First-principles data

Formula, Space group, System, Functional, Remark, Result
TaRuAs, #216, mobile holes (h⁺), HSE06 with spin–orbit coupling, -, highest power factor normalised by the relaxation time at room temperature 23 ×10¹⁰ W/(m K² s); highest power factor normalised by the relaxation time at 600 K 70 ×10¹⁰ W/(m K² s); highest power factor normalised by the relaxation time at 900 K 120 ×10¹⁰ W/(m K² s)
AgAlP2S6, C2, electrons, HSE06 with spin–orbit coupling, -, highest power factor normalised by the relaxation time at room temperature 8.7 ×10¹⁰ W/(m K² s); highest power factor normalised by the relaxation time at 600 K 17 ×10¹⁰ W/(m K² s); highest power factor normalised by the relaxation time at 900 K 27 ×10¹⁰ W/(m K² s)
Cu2HgSnS4, Pmn21, holes, HSE06 with spin–orbit coupling, -, highest power factor normalised by the relaxation time at room temperature 9.1 ×10¹⁰ W/(m K² s); highest power factor normalised by the relaxation time at 600 K 28 ×10¹⁰ W/(m K² s); highest power factor normalised by the relaxation time at 900 K 45 ×10¹⁰ W/(m K² s)
bulk Janus 2H-molybdenum sulfoselenide, -, mobile holes (h⁺), HSE06 with spin–orbit coupling, -, maximum S²σ/τ at 600 K for abs(S) ≥ 100 μV/K 11 ×10¹⁰ W/(m K² s); maximum S²σ/τ at 900 K for abs(S) ≥ 100 μV/K 23 ×10¹⁰ W/(m K² s)
Al2SnS4, Cccm, electrons, HSE06 with spin–orbit coupling, -, highest power factor normalised by the relaxation time at room temperature 5.1 ×10¹⁰ W/(m K² s); highest power factor normalised by the relaxation time at 600 K 16 ×10¹⁰ W/(m K² s); highest power factor normalised by the relaxation time at 900 K 28 ×10¹⁰ W/(m K² s)
Sr2GeTe2S2, #11, CB electrons, r2SCAN with spin–orbit coupling, "The undoped crystal's own electrons and holes change the coefficient by 10 μV/K or more up to 10¹⁹ per cm³ at 900 K, and the second set's often at heavier doping and lower temperature too. Those values hang on the gap, and on giving electrons and holes the same relaxation time. r2SCAN usually makes a gap too narrow. HSE06 gives these bands a gap of 0.99 eV", highest power factor normalised by the relaxation time at room temperature 6.3 ×10¹⁰ W/(m K² s); highest power factor normalised by the relaxation time at 600 K 20 ×10¹⁰ W/(m K² s); highest power factor normalised by the relaxation time at 900 K 36 ×10¹⁰ W/(m K² s)
silver bismuth sulphide (AgBiS2), #166, CB electrons, r2SCAN with spin–orbit coupling, "The undoped crystal's own electrons and holes change the coefficient by 10 μV/K or more up to 10¹⁹ per cm³ at 600 K and up to 10²⁰ at 900 K, and the second set's often at heavier doping and lower temperature too. Those values, of which some even have their sign reversed, hang on the gap, and on giving electrons and holes the same relaxation time. r2SCAN usually makes a gap too narrow. HSE06 gives these bands a gap of 0.67 eV", maximum S²σ/τ at 900 K for abs(S) ≥ 100 μV/K 27 ×10¹⁰ W/(m K² s)
GaSiTe, #166, mobile holes (h⁺), HSE06 with spin–orbit coupling, -, highest power factor normalised by the relaxation time at room temperature 3.1 ×10¹⁰ W/(m K² s); highest power factor normalised by the relaxation time at 600 K 8.5 ×10¹⁰ W/(m K² s); highest power factor normalised by the relaxation time at 900 K 15 ×10¹⁰ W/(m K² s)
CsC2N5, C2/c, electrons, HSE06 with spin–orbit coupling, -, highest power factor normalised by the relaxation time at room temperature 8.0 ×10¹⁰ W/(m K² s); highest power factor normalised by the relaxation time at 600 K 10 ×10¹⁰ W/(m K² s); highest power factor normalised by the relaxation time at 900 K 12 ×10¹⁰ W/(m K² s)
NaAlSi3O8, #2, CB electrons, r2SCAN with spin–orbit coupling, -, highest power factor normalised by the relaxation time at room temperature 3.0 ×10¹⁰ W/(m K² s); highest power factor normalised by the relaxation time at 600 K 8.2 ×10¹⁰ W/(m K² s); highest power factor normalised by the relaxation time at 900 K 15 ×10¹⁰ W/(m K² s)
Sr3B2S6, #15, mobile holes (h⁺), r2SCAN with spin–orbit coupling, -, highest power factor normalised by the relaxation time at room temperature 14 ×10¹⁰ W/(m K² s); highest power factor normalised by the relaxation time at 600 K 23 ×10¹⁰ W/(m K² s); highest power factor normalised by the relaxation time at 900 K 30 ×10¹⁰ W/(m K² s)
barium zinc oxide (BaZnO2), #63, mobile holes (h⁺), r2SCAN with spin–orbit coupling, -, highest power factor normalised by the relaxation time at room temperature 13 ×10¹⁰ W/(m K² s); highest power factor normalised by the relaxation time at 600 K 26 ×10¹⁰ W/(m K² s); highest power factor normalised by the relaxation time at 900 K 43 ×10¹⁰ W/(m K² s)
pyrochlore bismuth tin oxide, #227, mobile holes (h⁺), HSE06 with spin–orbit coupling, -, highest power factor normalised by the relaxation time at room temperature 24 ×10¹⁰ W/(m K² s); highest power factor normalised by the relaxation time at 600 K 25 ×10¹⁰ W/(m K² s); highest power factor normalised by the relaxation time at 900 K 22 ×10¹⁰ W/(m K² s)
Cs3As2Cl9, #164, CB electrons, HSE06 with spin–orbit coupling, -, highest power factor normalised by the relaxation time at room temperature 15 ×10¹⁰ W/(m K² s); highest power factor normalised by the relaxation time at 600 K 27 ×10¹⁰ W/(m K² s); highest power factor normalised by the relaxation time at 900 K 33 ×10¹⁰ W/(m K² s)
IrSbAs, #14, CB electrons, HSE06 with spin–orbit coupling, -, highest power factor normalised by the relaxation time at room temperature 27 ×10¹⁰ W/(m K² s); highest power factor normalised by the relaxation time at 600 K 61 ×10¹⁰ W/(m K² s); highest power factor normalised by the relaxation time at 900 K 84 ×10¹⁰ W/(m K² s)
In2AlSb3, #119, mobile holes (h⁺), r2SCAN with spin–orbit coupling, "The undoped crystal's own electrons and holes change the coefficient by 10 μV/K or more up to 10¹⁹ per cm³ at 900 K, and the second set's often at heavier doping and lower temperature too. Those values hang on the gap, and on giving electrons and holes the same relaxation time. r2SCAN usually makes a gap too narrow. HSE06 gives these bands a gap of 0.70 eV", maximum S²σ/τ at 600 K for abs(S) ≥ 100 μV/K 15 ×10¹⁰ W/(m K² s)